When monoclinic IrO6Pt2 (C2/m, No. 12) (at 300 K) is calculated with r2SCAN+rVV10, the lattice thermal conductivity is 110 W/(m K), the isotopically pure lattice thermal conductivity is 110 W/(m K), the lattice thermal conductivity in 100 nm grains is 44 W/(m K), the lattice thermal diffusivity is 43 mm²/s, the isochoric heat capacity is 2.51 MJ/(m³ K) and the heat capacity weighted anharmonic linewidth percent of frequency is 0.27. We ran r2SCAN on orthorhombic AsCSc3 (Cmcm, No. 63) and found that its elastic constant (C11) is 227 GPa, its elastic constant (C12) is 59.0 GPa, its elastic constant (C13) is 57.4 GPa, its elastic constant (C22) is 142 GPa, its elastic constant (C23) is 80.6 GPa and its elastic constant (C33) is 228 GPa. We ran r2SCAN+rVV10 on rhombohedral AlSeSi (R-3m, No. 166) and found that its hole mass (in the ab plane) is 2.1 m_e and its hole mass (along c) is 0.18 m_e. We ran r2SCAN+U on Ba2LaWO6 (P21/c) and found that its elastic constant (C44) is 35.3 GPa, its elastic constant (C55) is 39.7 GPa, its elastic constant (C66) is 61.7 GPa, its elastic constant (C15) is -9.9 GPa, its elastic constant (C25) is 3.5 GPa and its elastic constant (C35) is 3.6 GPa. We ran HSE12 on the (10-10) surface of YGa3Al2 (P-3m1) (11.7 Å film) and found that its density of states within about 0.2 eV of the Fermi level is 0.301 states/eV per atom. When tetragonal In3MgSn4Sr2 (P-4m2, No. 115) is calculated with r2SCAN, the elastic constant (C11) is 50.5 GPa, the elastic constant (C12) is 44.0 GPa, the elastic constant (C13) is 31.3 GPa, the elastic constant (C33) is 59.3 GPa, the elastic constant (C44) is 5.5 GPa and the elastic constant (C66) is 3.4 GPa. We ran PBEsol on monoclinic Nb2O10TaV (Cm, No. 8) and found that its volume is 13.1 Å³ per atom. When the H vacancy in monoclinic C17H17O5P (P2_1, No. 4) (site 2a at 0.45 0.4 0.39, in equilibrium with the phases into which the crystal would decompose) is calculated with r2SCAN+rVV10 with HSE06 band edges (remark: further charges may be stable), the formation energy with Fermi level at valence band top (charge +1) is 2.55 eV and the formation energy with Fermi level at valence band top (charge 0) is 2.30 eV. We ran HSE06 on NF3 (P213) and found that its calculated band gap is 9.27 eV. When monoclinic Bi6O16S2Zn (C2, No. 5) is calculated with r2SCAN, the elastic constant (C44) is 29.6 GPa, the elastic constant (C55) is 37.1 GPa, the elastic constant (C66) is 20.2 GPa, the elastic constant (C15) is 2.3 GPa, the elastic constant (C25) is -0.5 GPa and the elastic constant (C35) is -3.4 GPa. We ran r2SCAN+rVV10 shifted to the HSE06 gap on trigonal Cl6CsNaPu (P-31c, No. 163) and found that its refractive index at long wavelengths is 1.62, its electronic permittivity is 2.64, its refractive index at 589 nm is 1.65, its birefringence at long wavelengths is 0.029, its birefringence at 589 nm is 0.037 and its Abbe number is 27. When La3HgO (Imma) is calculated with r2SCAN+rVV10, the density is 8.26 g/cm³, the energy above competing phases is -7 meV/atom, the cohesive energy is 4.78 eV/atom and the states at Fermi level is 0.52 per eV per atom. When orthorhombic Ag5Ca6Pd (Cmmm, No. 65) is calculated with r2SCAN, the field gradient Vzz (Pd) is -0.42 ×10²¹ V/m², the field gradient's asymmetry (Pd) is 0.67, the quadrupole coupling size (Pd) is 6.77 MHz and the highest NQR line (Pd) is 1.89 MHz. We ran PBEsol on orthorhombic B6HfMg2 (Cmmm, No. 65) and found that its phonon-limited resistivity at 300 K is 9.6 μΩ cm. We ran HSE06 on MgCd3Se4 (P-43m) and found that its lattice thermal conductivity in its best direction at 300 K by the Boltzmann equation in HSE06 is 6.32 W/(m K). We ran HSE06 on monoclinic Ag3AuCsRbSb2 (Cm, No. 8) and found that its elastic Debye temperature is 95.88 K. We ran r2SCAN on a random alloy of BaZr0.238Sn0.762O3 (Pm-3m) and found that its volume is 14.3 Å³ per atom. We ran r2SCAN on the 193Ir Mössbauer spectrum of Ca2IrGa2 (C2/c) and found that its isomer shift against Ir metal (Ir) is 0.35 mm/s. We ran PBEsol on MgCu2SiSSe3 (Cm) and found that its transverse speed of sound in a polycrystal is 2.380 km/s and its elastic Debye temperature is 289.9 K. We ran DD-RSH-CAM with spin-orbit coupling on rhombohedral O6TeW (R-3, No. 148) and found that its calculated excess of the least direct gap over the band gap by DD-RSH-CAM is 0.53 eV. When Ba5Pd2Au (I4/mcm) is calculated with r2SCAN, the plasma frequency is 1.79 eV, the rms Fermi velocity is 2.74 ×10⁵ m/s, the resistivity times mean free path is 45.2 ×10⁻¹⁶ Ω m², the lowest plasma frequency is 1.56 eV, the highest plasma frequency is 2.17 eV and the resistivity times mean free path along best axis is 30.4 ×10⁻¹⁶ Ω m². We ran HSE06 on trigonal HgMg4Te6Zn (P3m1, No. 156) and found that its calculated smallest direct gap is 1.512 eV. We ran r2SCAN on tetragonal GePt3Si4Y2 (P-4m2, No. 115) and found that its calculated band gap is 0.00 eV. When rhombohedral Li5Sn2 (R-3m, No. 166) is calculated with r2SCAN, the shear modulus is 26.1 GPa, the Young's modulus is 61.4 GPa, the Poisson ratio is 0.18, the density is 3.58 g/cm³, the hydrostatic bulk modulus is 31.5 GPa and the universal anisotropy index is 3.1. In experiments on it, the density is 3.56 g/cm³. When tetragonal AgEuFSe (P4/nmm, No. 129) is calculated with PBEsol, the magnetic moment is 1.74 μB per atom. When a SiO2 (100) (P4_12_12)/orthorhombic Si2CN4 (100) junction is calculated with r2SCAN+rVV10, the shortest distance across is 1.61 Å. We ran r2SCAN on tetragonal ordered ZnSe0.5S0.5 (P-4m2, No. 115) (4 + 4 superlattice) and found that its lattice thermal conductivity across the c axis at 300 K is 14.95 W/(m K), its lattice thermal conductivity along the c axis at 300 K is 11.21 W/(m K) and its mean lattice thermal conductivity at 300 K with a single isotope of each element is 14.39 W/(m K). When tetragonal BaK2O7Ta2 (I4/mmm, No. 139) (at 600 K) is calculated with r2SCAN, the lattice thermal conductivity within one 100 nm grain (a) is 3.4 W/(m K), the lattice thermal conductivity within one 100 nm grain (b) is 3.4 W/(m K) and the lattice thermal conductivity within one 100 nm grain (c) is 1.0 W/(m K). We ran HSE06 on monoclinic Cd2HgSe3 (Cm, No. 8) and found that its volume is 29.2 Å³ per atom. We ran mBEEF on VPd3 (Pm-3m) and found that its density of states within about 0.4 eV of the Fermi level is 1.122 states/eV per atom, its spin polarisation near the Fermi level is 67.31 % and its largest spin moment on one atom is 1.932 μB. We ran r2SCAN on CeIrIn2 (Cmcm) and found that its electrons per atom (filled shells, Ce 5d) is 2.1, its band centre from the Fermi level (filled shells, Ce 5d) is -2.86 eV, its electrons per atom (filled shells, Ce 4f) is 1.2, its band centre from the Fermi level (filled shells, Ce 4f) is -0.34 eV, its electrons per atom (filled shells, Ir 5d) is 8.1 and its band centre from the Fermi level (filled shells, Ir 5d) is -2.59 eV. When Cd3In2Cl8 (C2/m) is calculated with r2SCAN+rVV10, the electron mass (at 29° from [101]) is 0.32 m_e, the electron mass (along b) is 0.59 m_e and the electron mass (at 15° from [10−1]) is 0.82 m_e.